DFT results

When Zn2LaPtGa (I4mm, #107) is calculated with r2SCAN meta-GGA, the cell volume V is 195.7 Å³ and the number of atoms in the cell is 10.
We ran r2SCAN meta-GGA on potassium aluminium tungstate (KAlW2O8) (R-3m, #166) and found that its cell volume V (hexagonal axes, 36 atoms) is 676.1 Å³.